When orthorhombic AlZn2AgLa (Imm2, #44) is calculated with r²SCAN, the L* value is 80, the a* is -2, the CIELAB b* is 5 and the C* (CIELAB color) is 6.
We ran r²SCAN on tetragonal Au5AgSc4 (P4/mmm, #123) and found that its L* value is 72, its a* is 2, its CIELAB b* is 12 and its C* (CIELAB color) is 12.
When rhombohedral Mo2N (R-3m, #166) is calculated with r²SCAN, the L* value is 76, the a* is 3, the CIELAB b* is -3 and the C* (CIELAB color) is 5.
We ran r²SCAN on orthorhombic Ga2Pt2Hf (Pmmn, #59) and found that its L* value is 76, its a* is -2, its CIELAB b* is 2 and its C* (CIELAB color) is 3.
We ran r²SCAN on cubic GaLa3 (Pm-3m, #221) and found that its L* value is 87, its a* is -1, its CIELAB b* is 2 and its C* (CIELAB color) is 2.
When cubic PdRhZrHf (F-43m, #216) is calculated with r²SCAN, the L* value is 75, the a* is 7, the CIELAB b* is 29 and the C* (CIELAB color) is 30.
We ran r²SCAN on tetragonal Ni5TiSi (P4/mmm, #123) and found that its L* value is 85, its a* is -2, its CIELAB b* is 2 and its C* (CIELAB color) is 3.
We ran r²SCAN on tetragonal Cu5Y4Ca (P4/mmm, #123) and found that its L* value is 70, its a* is 3, its CIELAB b* is 11 and its C* (CIELAB color) is 11.